| Compound | Space group | Theory | Energy separation to the next valence band of the same spin [eV] |
|---|---|---|---|
| Cu<sub>2</sub>GeNiO<sub>4</sub> | P2/m | r2SCAN+U | 0.09 |
| In3UI2Br6 | C2/m | r2SCAN+U | 0.00 |
| Ca<sub>2</sub>AgCoN<sub>2</sub> (calcium silver cobalt nitride) | Pmmm | DFT-r2SCAN | 0.39 |
| Na<sub>3</sub>MgMn<sub>2</sub>O<sub>6</sub> (sodium magnesium manganese oxide) | P1 | r2SCAN+U | 1.48 |
| ZnMnSeS | R3m | DFT-r2SCAN | 0.14 |
| Tl<sub>2</sub>NpTe<sub>3</sub> (thallium neptunium telluride) | C2/m | r2SCAN+rVV10 | 0.35 |
| BFeH<sub>2</sub>O<sub>10</sub>P<sub>2</sub>Sr | C2/c | r2SCAN+U | 0.00 |
| Ba<sub>6</sub>NpO<sub>8</sub> (barium neptunium oxide) | Fm-3m | DFT-r2SCAN | 0.00 |
| K2Bi2US6 | C2/m | r2SCAN+rVV10 | 0.00 |
| PdGeF6 | P-31c | DFT-r2SCAN | 0.00 |
| KMgCoCl<sub>5</sub> (potassium magnesium cobalt chloride) | C2/c | r2SCAN+U+rVV10 | 0.00 |
| Ag<sub>2</sub>MnSnTe<sub>4</sub> (silver manganese tin telluride) | Pmn2<sub>1</sub> | r2SCAN+rVV10 | 0.07 |
| KCm<sub>2</sub>NbO<sub>6</sub> | C2/m | DFT-r2SCAN | 0.33 |
| Ac2CuOsO8 | P-1 | DFT-r2SCAN | 0.68 |
| Sr2PuO4 | Pbam | DFT-r2SCAN | 0.00 |
| CdMnInCl<sub>5</sub> (cadmium manganese indium chloride) | C2/c | r2SCAN+U+rVV10 | 0.00 |